DFT results

stibnite Sb2S3 (space group Pnma), electrons by PBEsol on HSE06 bands + spin-orbit coupling -> a-axis drift mobility (300 K) 7.4 cm²/(V s), 300 K charge-carrier drift mobility parallel to the b-axis 73 cm²/(V s), carrier drift mobility in the c direction at room temperature 13 cm²/(V s)